When Zr2NiSb (Amm2) is calculated with r2SCAN, the unit-cell volume (8 atoms) is 158.3 Å³.